DFT results

YbTe (Fm-3m) by optB86b-vdW → orientation-averaged shear modulus G 30.2 GPa, tensile modulus (isotropic) 73.7 GPa, polycrystalline Poisson's ratio ν 0.219, elastic stiffness coefficient c11 118 GPa, elastic stiffness coefficient c12 6.6 GPa, elastic stiffness coefficient c13 6.6 GPa
orthorhombic calcium zirconate by r2SCAN+rVV10 → orientation-averaged shear modulus G 94.3 GPa, tensile modulus (isotropic) 238 GPa, polycrystalline Poisson's ratio ν 0.262, elastic stiffness coefficient c11 317 GPa, elastic stiffness coefficient c12 93.4 GPa, elastic stiffness coefficient c13 122 GPa [expt.: Young's modulus 180 GPa (ceramic)]
chalcopyrite ZnGeAs2 (I-42d) by PBEsol → orientation-averaged shear modulus G 40.1 GPa, tensile modulus (isotropic) 101 GPa, polycrystalline Poisson's ratio ν 0.255, elastic stiffness coefficient c11 105 GPa, elastic stiffness coefficient c12 50.2 GPa, elastic stiffness coefficient c13 50.4 GPa
CeCoIn5 (P4/mmm) by r2SCAN+D3 → orientation-averaged shear modulus G 43.7 GPa, tensile modulus (isotropic) 108 GPa, polycrystalline Poisson's ratio ν 0.241, elastic stiffness coefficient c11 127 GPa, elastic stiffness coefficient c12 28.8 GPa, elastic stiffness coefficient c13 45.4 GPa
lithium azide (C2/m) by r2SCAN+rVV10 → orientation-averaged shear modulus G 20.1 GPa, tensile modulus (isotropic) 52.2 GPa, polycrystalline Poisson's ratio ν 0.299, elastic stiffness coefficient c11 80.7 GPa, elastic stiffness coefficient c12 22.6 GPa, elastic stiffness coefficient c13 18.8 GPa